First-principles data

CsCuZrBr6 (space group C2)
functional: r²SCAN+rVV10
occupied Br 4p band center relative to the valence band maximum: -2.71 eV

Ag2Te2S5 (space group Ima2)
functional: r²SCAN+rVV10
occupied S 3p band center relative to the valence band maximum: -2.86 eV

CuTiPS$_{5}$ (space group P$\bar{1}$, no. 2)
functional: r²SCAN+rVV10
occupied S 3p band center relative to the valence band maximum: -3.12 eV

ordered Rb$_{1.5}$Li$_{0.5}$NpS$_{3}$ (space group C2/m, no. 12)
functional: r²SCAN+rVV10
occupied S 3p band center relative to the valence band maximum: -1.82 eV